formula & symmetry & system & theory & remark & result & measured \\
\hline
trigonal F$_{2}$MgMn$_{2}$Na$_{2}$P$_{2}$ & P$\bar{3}$m1 & - & r2SCANh & - & electronic band gap (r2SCANh hybrid meta-GGA) 2.04 eV; E$_{g}$,dir − E$_{g}$ (r2SCANh) 0.00 eV & - \\
(100)-oriented tetragonal EuPd$_{2}$Sb$_{2}$ surface & P4/nmm & terminated by EuPd$_{2}$Sb$_{2}$ over EuPd$_{2}$Sb$_{2}$ & r2SCAN meta-GGA & - & tensile surface stress τ averaged over in-plane directions 1.9 N/m & - \\
PrSiAs3 & Pna21 & - & r2SCAN meta-GGA & - & mean Bader charge on praseodymium atoms 1.70 e; mean Bader charge on silicon atoms 1.40 e; mean Bader charge on arsenic atoms -1.03 e & - \\
triclinic O$_{9}$YZr$_{4}$ & P1 & - & r2SCAN meta-GGA & - & mean Bader charge on yttrium atoms 2.24 e; mean Bader charge on zirconium atoms 2.55 e; mean Bader charge on oxygen atoms -1.38 e & - \\
(021)-oriented monoclinic N$_{9}$PS surface & P2$_{1}$/c & - & r2SCAN+rVV10 & - & specific surface energy 0.11 J/m^2 & - \\
Ca on Ge(001) & - & - & r2SCAN meta-GGA & - & interface energy E$_{int}$ -2.13 J/m^2 & - \\
monoclinic CuSe$_{2}$Y & C2/m & substitutional Pm impurity at the Y site (Pm$_\text{Y}$), optimal growth conditions for forming the defect & r2SCAN with HSE06 band edges & - & formation energy at the VBM for charge state 0 0.18 eV & - \\
cubic CdTe$_{2}$ & Pa$\bar{3}$ & - & r2SCAN+rVV10 & - & rigidity modulus 18 GPa; tensile modulus 47 GPa & - \\
monoclinic AuMg$_{8}$Pd$_{2}$ & C2/m & - & r2SCAN meta-GGA & - & reflectance at a wavelength of 450 nm 73 %; reflectance at a wavelength of 550 nm 77 %; reflectance at a wavelength of 633 nm 78 %; reflectance at a wavelength of 650 nm 77 % & - \\
orthorhombic Bi$_{2}$O$_{5}$Ti & Pnma & - & r2SCAN meta-GGA & - & cell volume per atom 15.3 A^3/atom & - \\
orthorhombic Au$_{5}$Ba$_{2}$Ga$_{4}$ & Fmmm & - & r2SCAN meta-GGA & - & mean Bader charge on barium atoms 1.35 e; mean Bader charge on gold atoms -0.85 e; mean Bader charge on gallium atoms 0.39 e & - \\
film of B$_{0.7}$Ba$_{0.3}$O$_{1.35}$ on GaN & - & - & r2SCAN with hybrid band edges & a learned potential made the glass; this method failed a lab check: barrier for electrons & electron barrier height 2.875 eV & - \\
Ge$_{2}$IrLa & - & (001)-oriented slab, thickness ≈ 9 Å & optB86b-vdW & - & calculated E$_{gap}$ 0.00 eV & - \\
triclinic F$_{2}$OV & P1 & - & r2SCAN+U & - & magnetic moment per atom 0.25 μ_B/atom & - \\
tetragonal BaHfN$_{2}$ & P4/nmm & neutral missing Ba atom (v$_\text{Ba}$), Ba-rich chemical potentials & r2SCAN meta-GGA & - & formation energy before geometry optimization 6.37 eV & - \\
triclinic Fe$_{2}$InO$_{6}$Sn & P1 & - & r2SCAN+U & - & vibrational Helmholtz free energy at 50 K 63 meV per atom; vibrational Helmholtz free energy at 100 K 62 meV per atom; vibrational Helmholtz free energy at 200 K 54 meV per atom; vibrational Helmholtz free energy at 298 K 38 meV per atom; vibrational Helmholtz free energy at 600 K -48 meV per atom; vibrational Helmholtz free energy at 1000 K -218 meV per atom & - \\
orthorhombic Cu$_{3}$SSe$_{2}$ & Imm2 & - & r2SCAN+rVV10 & - & rigidity modulus 13 GPa; tensile modulus 36 GPa & - \\
hexagonal Am$_{2}$Ge & P$\bar{6}$2m & - & r2SCAN meta-GGA & - & calculated E$_{gap}$ 0.00 eV & - \\
orthorhombic Bi & Pnma & under 6 GPa pressure & r2SCAN meta-GGA & doubtful & N(E) within ~0.2 eV of E$_{F}$ 0.466 states/eV per atom; average Fermi velocity 11.97 10⁵ m/s & - \\
monoclinic CdCuI$_{3}$ & C2/m & - & SevenNet-0+D3(BJ) (machine-learned potential) & - & bulk elastic modulus 23 GPa & - \\
HfAu6In & C2/m & - & r2SCAN meta-GGA & - & Hf 5d contribution to N(E$_{F}$) in states per eV per Hf atom 0.46; Au 5d contribution to N(E$_{F}$) in states per eV per Au atom 0.046; In 5s contribution to N(E$_{F}$) in states per eV per In atom 0.071; In 5p contribution to N(E$_{F}$) in states per eV per In atom 0.31 & - \\
tetragonal Ga$_{2}$Te$_{5}$ & I4/m & for T = 300 K & r2SCAN+rVV10 & - & κ$_{L}$,a 2.5 W/(m·K); LTC along the b-axis 2.5 W/(m·K); lattice thermal conductivity along [001] 4.2 W/(m·K) & - \\
rhombohedral CoMn$_{3}$Ni$_{2}$ & R32 & - & r2SCAN meta-GGA & - & ρ 7.75 g/cc; energy above the lowest-energy combination of other phases 277 meV per atom; E$_{coh}$ 3.96 eV atom⁻¹; density of states at the Fermi level 0.41 per eV per atom & - \\
orthorhombic GeSe$_{2}$ & C222$_{1}$ & - & r2SCAN meta-GGA & - & minimum optical phonon frequency ω$_{min}$ at the Γ point (imaginary modes negative) -32.56 1/cm; one-third of the trace of the high-frequency dielectric tensor 6.916; mean long-wavelength refractive index 2.630 & GeSe2 (phase not stated): refractive index 3.32 (at 589 nm, greatest principal value) \\